Simulation summary

HfTi₂N₄ in Cmcm, orthorhombic by r2SCAN meta-GGA → thermal-conductivity-weighted median phonon mean free path at 300 K from r2SCAN BTE calculations 9.1 nm, relative weight of four-phonon processes in the scattering of heat-conducting phonons at 300 K (r2SCAN Boltzmann transport) 18.7 %
Sc3CrO6 in R-3 by r2SCAN meta-GGA → thermal-conductivity-weighted median phonon mean free path at 300 K from r2SCAN BTE calculations 63.7 nm, relative weight of four-phonon processes in the scattering of heat-conducting phonons at 300 K (r2SCAN Boltzmann transport) 2.4 %
SrFeIrO6 in P312 by r2SCAN meta-GGA → thermal-conductivity-weighted median phonon mean free path at 300 K from r2SCAN BTE calculations 25.1 nm, relative weight of four-phonon processes in the scattering of heat-conducting phonons at 300 K (r2SCAN Boltzmann transport) 6.0 %
GeSb₂Se₄ in R3m, rhombohedral by r2SCAN+rVV10 → thermal-conductivity-weighted median phonon mean free path at 300 K from r2SCAN BTE calculations 6.5 nm, isotopically pure average lattice thermal conductivity at 300 K (r2SCAN, BTE) 1.35 W/m-K, relative weight of four-phonon processes in the scattering of heat-conducting phonons at 300 K (r2SCAN Boltzmann transport) 9.4 %, LTC in the direction of easiest heat flow at 300 K from the phonon Boltzmann equation at the r2SCAN level 1.79 W/m-K